Task: estimate the DFT (PBEsol) result for ordered Hf0.5Zr0.5Mn2 (F-43m, #216) (+1% [110] uniaxial strain, lateral dimensions fixed).
Answer: lowest optical phonon at the zone centre (negative if imaginary) 129.1 cm⁻¹

Q: What does DFT (r2SCAN) give for BaMgIn2Ga2 (P-3m1, #164)?
A: The plasma frequency is 5.52 eV, the rms Fermi velocity is 7.89 ×10⁵ m/s, the resistivity times mean free path is 14.1 ×10⁻¹⁶ Ω m², the lowest plasma frequency is 3.41 eV, the highest plasma frequency is 6.31 eV and the resistivity times mean free path along best axis is 11.4 ×10⁻¹⁶ Ω m².

Q: What does r²SCAN with HSE06's shift give for Te33S26Se26As15 glass (remark: a learned potential made the glass)?
A: The refractive index at 1550 nm is 3.595.

Q: What does r²SCAN+U give for CuHfF6 (C2/m)?
A: The energy above hull is 37 meV/atom, the density is 4.75 g/cm³ and the formation energy with spin-orbit coupling is -3.223 eV/atom.

Task: estimate the optPBE-vdW result for the (10-10) surface of U2Co3Si (P63/mmc) (13.1 Å film).
Answer: work function 3.65 eV

Q: What does vdW-DF-cx give for AlB2-type TaB2 (P6/mmm) (+2.4% biaxial strain in the (10-10) plane) (remark: doubtful; without LO-TO splitting)?
A: The highest zone-center phonon is 806 cm-1.

Q: What does r²SCAN with HSE06 band edges give for Ca-site Y (Y_{Ca}) in CaAu2O4 (I4_1/a, #88) (atomic chemical potentials pinned by the products of host decomposition) (remark: further charges may be stable)?
A: The formation energy with Fermi level at valence band top (charge +1) is -1.43 eV.

Task: estimate the r²SCAN+rVV10 result for a film of tetragonal ZrSiS (001) on rhombohedral Y2C (10-14).
Answer: work of separation 1.50 J/m², shortest distance across 2.89 Å and contact potential 1.97 eV